Calculations on TiTaVO6 [P42nm, no. 102] with r2SCAN+U shifted to the HSE06 gap yield a refractive index at 589 nm (across c) of 2.37 and a refractive index at 589 nm (along c) of 2.48. Calculations on Si substituting for As (3-fold site) in As4Se3 [R-3m] (1 in 28) with r2SCAN+D3(BJ) (remark: doubtful: it includes the strain energy of another functional's geometry) yield a substitution energy of 0.58 eV.